{"compound": "La₂ScGe₂", "space_group": "Immm, no. 71", "method": "DFT-r2SCAN", "remark": "metallic, and in good metals electrons carry most of the heat", "Wiedemann–Franz electronic thermal conductivity at 300 K [W/mK]": 14, "K/G": 1.48, "longitudinal speed of sound [km s⁻¹]": 4.61, "shear wave velocity [km s⁻¹]": 2.75, "mean sound velocity v_m [km s⁻¹]": 3.04, "minimum phonon thermal conductivity [W/mK]": 0.63}
{"compound": "V₂WMo₂", "space_group": "R3̄m, no. 166", "method": "DFT-r2SCAN", "remark": "metallic, and in good metals electrons carry most of the heat", "Wiedemann–Franz electronic thermal conductivity at 300 K [W/mK]": 100, "K/G": 2.66, "longitudinal speed of sound [km s⁻¹]": 5.91, "shear wave velocity [km s⁻¹]": 2.96, "mean sound velocity v_m [km s⁻¹]": 3.32, "Debye characteristic temperature [K]": 403, "minimum phonon thermal conductivity [W/mK]": 1.1}
{"compound": "Sr₂Pt₂Cd", "space_group": "Immm, no. 71", "method": "DFT-r2SCAN", "remark": "metallic, and in good metals electrons carry most of the heat", "Wiedemann–Franz electronic thermal conductivity at 300 K [W/mK]": 49, "K/G": 2.45, "longitudinal speed of sound [km s⁻¹]": 3.43, "shear wave velocity [km s⁻¹]": 1.77, "mean sound velocity v_m [km s⁻¹]": 1.98, "Debye characteristic temperature [K]": 202, "minimum phonon thermal conductivity [W/mK]": 0.45}
{"compound": "anti-Th3P4-type La₄Sb₃", "method": "r2SCAN+rVV10", "remark": "metallic, and in good metals electrons carry most of the heat", "charge-carrier thermal conductivity LσT at 300 K calculated with r²SCAN [W/mK]": 3.9, "K/G": 2.00, "longitudinal speed of sound [km s⁻¹]": 3.85, "shear wave velocity [km s⁻¹]": 2.11, "mean sound velocity v_m [km s⁻¹]": 2.35, "Debye characteristic temperature [K]": 220, "minimum phonon thermal conductivity [W/mK]": 0.44}
{"compound": "Ti₃TaGa₂C₂", "space_group": "P3m1, no. 156", "method": "DFT-r2SCAN", "remark": "metallic, and in good metals electrons carry most of the heat", "Wiedemann–Franz electronic thermal conductivity at 300 K [W/mK]": 24, "K/G": 1.36, "longitudinal speed of sound [km s⁻¹]": 6.67, "shear wave velocity [km s⁻¹]": 4.07, "mean sound velocity v_m [km s⁻¹]": 4.49, "Debye characteristic temperature [K]": 559, "minimum phonon thermal conductivity [W/mK]": 1.4}
{"compound": "CaPdIn₅", "space_group": "P4/mmm, no. 123", "method": "DFT-r2SCAN", "remark": "metallic, and in good metals electrons carry most of the heat", "Wiedemann–Franz electronic thermal conductivity at 300 K [W/mK]": 54, "K/G": 2.14, "longitudinal speed of sound [km s⁻¹]": 3.60, "shear wave velocity [km s⁻¹]": 1.93, "mean sound velocity v_m [km s⁻¹]": 2.16, "Debye characteristic temperature [K]": 223, "minimum phonon thermal conductivity [W/mK]": 0.50}
{"compound": "L12 Pt₃In", "system": "temp. 300 K", "method": "DFT-r2SCAN", "remark": "metallic, and in good metals electrons carry most of the heat; the lattice part leaves out scattering by electrons, so may be too high", "Wiedemann–Franz electronic thermal conductivity at 300 K [W/mK]": 35, "lattice contribution to the thermal conductivity [W/mK]": 3.9, "monoisotopic lattice thermal conductivity [W/mK]": 3.9, "phonon thermal conductivity κ_ph in grains of size 100 nm [W/mK]": 3.0, "lattice heat diffusivity [mm²/s]": 1.6, "heat capacity at constant volume (C_v) [MJ/(m³ K)]": 2.49, "heat-capacity-weighted anharmonic linewidth (% of frequency)": 2.9}
{"compound": "Ti₃SiC", "space_group": "Cmcm, no. 63", "method": "DFT-r2SCAN", "remark": "metallic, and in good metals electrons carry most of the heat", "Wiedemann–Franz electronic thermal conductivity at 300 K [W/mK]": 26, "K/G": 1.53, "longitudinal speed of sound [km s⁻¹]": 8.49, "shear wave velocity [km s⁻¹]": 5.02, "mean sound velocity v_m [km s⁻¹]": 5.56, "Debye characteristic temperature [K]": 695, "minimum phonon thermal conductivity [W/mK]": 1.8}
{"compound": "NbW", "space_group": "Fd-3m", "method": "DFT-r2SCAN", "remark": "metallic, and in good metals electrons carry most of the heat", "Wiedemann–Franz electronic thermal conductivity at 300 K [W/mK]": 120, "K/G": 3.22, "longitudinal speed of sound [km s⁻¹]": 5.03, "shear wave velocity [km s⁻¹]": 2.35, "mean sound velocity v_m [km s⁻¹]": 2.65, "Debye characteristic temperature [K]": 308, "minimum phonon thermal conductivity [W/mK]": 0.83}
{"compound": "MoB₃", "space_group": "R3̄m, no. 166", "method": "DFT-r2SCAN", "remark": "metallic, and in good metals electrons carry most of the heat", "Wiedemann–Franz electronic thermal conductivity at 300 K [W/mK]": 38, "K/G": 1.20, "longitudinal speed of sound [km s⁻¹]": 10.1, "shear wave velocity [km s⁻¹]": 6.33, "mean sound velocity v_m [km s⁻¹]": 6.97, "Debye characteristic temperature [K]": 993, "minimum phonon thermal conductivity [W/mK]": 2.9}
{"compound": "ordered TiGe₀.₅Si₀.₅", "space_group": "P2₁/m, no. 11", "system": "temp. 300 K", "method": "DFT-r2SCAN", "remark": "metallic, and in good metals electrons carry most of the heat; the lattice part leaves out scattering by electrons, so may be too high", "Wiedemann–Franz electronic thermal conductivity at 300 K [W/mK]": 27, "a-axis phonon thermal conductivity κ_ph [W/mK]": 16, "lattice thermal conductivity along [010] [W/mK]": 20, "c-axis phonon thermal conductivity k_ph [W/mK]": 16}
{"compound": "Hf₂Zr₂C₃", "space_group": "C2/m, no. 12", "method": "DFT-r2SCAN", "remark": "metallic, and in good metals electrons carry most of the heat", "Wiedemann–Franz electronic thermal conductivity at 300 K [W/mK]": 31, "K/G": 1.37, "longitudinal speed of sound [km s⁻¹]": 6.24, "shear wave velocity [km s⁻¹]": 3.80, "mean sound velocity v_m [km s⁻¹]": 4.19, "Debye characteristic temperature [K]": 511, "minimum phonon thermal conductivity [W/mK]": 1.3}
{"compound": "Sc₃MgO", "space_group": "Pm3̄m, no. 221", "method": "DFT-r2SCAN", "remark": "metallic, and in good metals electrons carry most of the heat", "Wiedemann–Franz electronic thermal conductivity at 300 K [W/mK]": 26, "K/G": 1.33, "longitudinal speed of sound [km s⁻¹]": 7.47, "shear wave velocity [km s⁻¹]": 4.58, "mean sound velocity v_m [km s⁻¹]": 5.05, "Debye characteristic temperature [K]": 574, "minimum phonon thermal conductivity [W/mK]": 1.3}
{"compound": "SrAg2Ge2", "space_group": "I4/mmm", "method": "DFT-r2SCAN", "remark": "metallic, and in good metals electrons carry most of the heat", "Wiedemann–Franz electronic thermal conductivity at 300 K [W/mK]": 56, "K/G": 1.94, "longitudinal speed of sound [km s⁻¹]": 4.10, "shear wave velocity [km s⁻¹]": 2.27, "mean sound velocity v_m [km s⁻¹]": 2.52, "Debye characteristic temperature [K]": 270, "minimum phonon thermal conductivity [W/mK]": 0.62}
{"compound": "TiRhAl₅", "space_group": "P4/mmm, no. 123", "method": "DFT-r2SCAN", "remark": "metallic, and in good metals electrons carry most of the heat", "Wiedemann–Franz electronic thermal conductivity at 300 K [W/mK]": 50, "K/G": 1.70, "longitudinal speed of sound [km s⁻¹]": 7.23, "shear wave velocity [km s⁻¹]": 4.15, "mean sound velocity v_m [km s⁻¹]": 4.61, "Debye characteristic temperature [K]": 545, "minimum phonon thermal conductivity [W/mK]": 1.4}
{"compound": "RhPt₂Zn", "space_group": "P4/mmm, no. 123", "method": "DFT-r2SCAN", "remark": "metallic, and in good metals electrons carry most of the heat", "Wiedemann–Franz electronic thermal conductivity at 300 K [W/mK]": 76, "K/G": 2.86, "longitudinal speed of sound [km s⁻¹]": 4.62, "shear wave velocity [km s⁻¹]": 2.26, "mean sound velocity v_m [km s⁻¹]": 2.53, "Debye characteristic temperature [K]": 310, "minimum phonon thermal conductivity [W/mK]": 0.86}
{"compound": "ordered TiGe₀.₂₅Si₀.₇₅", "space_group": "P2₁/m, no. 11", "method": "DFT-r2SCAN", "remark": "metallic, and in good metals electrons carry most of the heat", "Wiedemann–Franz electronic thermal conductivity at 300 K [W/mK]": 29, "K/G": 1.52, "longitudinal speed of sound [km s⁻¹]": 7.65, "shear wave velocity [km s⁻¹]": 4.53, "mean sound velocity v_m [km s⁻¹]": 5.02, "Debye characteristic temperature [K]": 605, "minimum phonon thermal conductivity [W/mK]": 1.5}
{"compound": "CuIn", "space_group": "P6/mmm, no. 191", "method": "DFT-r2SCAN", "remark": "metallic, and in good metals electrons carry most of the heat", "Wiedemann–Franz electronic thermal conductivity at 300 K [W/mK]": 85, "K/G": 2.38, "longitudinal speed of sound [km s⁻¹]": 4.14, "shear wave velocity [km s⁻¹]": 2.15, "mean sound velocity v_m [km s⁻¹]": 2.40, "Debye characteristic temperature [K]": 271, "minimum phonon thermal conductivity [W/mK]": 0.67}
{"compound": "BaRhIn₂", "space_group": "Cmcm, no. 63", "method": "DFT-r2SCAN", "remark": "metallic, and in good metals electrons carry most of the heat", "Wiedemann–Franz electronic thermal conductivity at 300 K [W/mK]": 24, "K/G": 1.95, "longitudinal speed of sound [km s⁻¹]": 3.27, "shear wave velocity [km s⁻¹]": 1.80, "mean sound velocity v_m [km s⁻¹]": 2.01, "Debye characteristic temperature [K]": 202, "minimum phonon thermal conductivity [W/mK]": 0.43}
{"compound": "Ti₆RhTe₂", "space_group": "P6̄2m, no. 189", "method": "DFT-r2SCAN", "remark": "metallic, and in good metals electrons carry most of the heat", "Wiedemann–Franz electronic thermal conductivity at 300 K [W/mK]": 8.9, "K/G": 2.20, "longitudinal speed of sound [km s⁻¹]": 5.63, "shear wave velocity [km s⁻¹]": 2.99, "mean sound velocity v_m [km s⁻¹]": 3.35, "Debye characteristic temperature [K]": 381, "minimum phonon thermal conductivity [W/mK]": 0.95}